HoCoGe2 in Cmcm, #63 / r2SCAN / optical reflectivity R at 450 nm: 41 % / optical reflectivity R at 550 nm: 38 % / optical reflectivity R at 633 nm: 42 % / optical reflectivity R at 650 nm: 44 %
D019 Fe3Ge in P63/mmc / r2SCAN / optical reflectivity R at 450 nm: 53 % / optical reflectivity R at 550 nm: 54 % / optical reflectivity R at 633 nm: 55 % / optical reflectivity R at 650 nm: 55 %
La3Se2S in Immm, #71 / r2SCAN+rVV10 / optical reflectivity R at 450 nm: 20 % / optical reflectivity R at 550 nm: 19 % / optical reflectivity R at 633 nm: 47 % / optical reflectivity R at 650 nm: 54 %
Ni2CuSn in Pmmn, #59 / r2SCAN / optical reflectivity R at 450 nm: 43 % / optical reflectivity R at 550 nm: 49 % / optical reflectivity R at 633 nm: 52 % / optical reflectivity R at 650 nm: 53 %